Computed values

Sc2SiTe in R-3m, no. 166, (10-10)-plane biaxial strain: -1%; DFT (r2SCAN); ε_zz (z normal to the (10-10) plane): 0.769 %